Calculated properties

HfGeSi₂O₈ in I-4m2 / PBE / volume of the unit cell (24 atoms): 250.6 Å³
Pd(AsF₆)₂ in P-1 / r2SCAN+rVV10 / volume of the unit cell: 191.0 Å³ / number of atoms in the cell: 15 / volume per atom: 12.73 Å³
tetragonal SZO in I4/mcm / rigid-ion Morse (force field) / volume of the unit cell (Z = 4): 282.4 Å³ / volume per atom: 14.12 Å³
Sr₄CoNi₃Ga₈ in Cm / PBEsol / volume of the unit cell: 623.1 Å³ / number of formula units Z: 2